DFT results

crystal & space group & theory & stiffness coefficient c$_{44}$ [GPa] & stiffness coefficient c$_{55}$ [GPa] & stiffness coefficient c$_{66}$ [GPa] \\
\hline
Nb$_5$W & Cmmm, no. 65 & r2SCAN & 19.7 & 14.4 & 66.4 \\